Q: What does r2SCAN give for orthorhombic BaKAsO4 [Pnma, No. 62] (remark: has imaginary modes; without LO-TO splitting)?
A: The highest zone-center phonon is 858 cm⁻¹.

Q: What does r2SCAN give for orthorhombic copper selenophosphate [Pmn21, No. 31] (remark: without LO-TO splitting)?
A: The highest zone-center phonon is 377 cm⁻¹.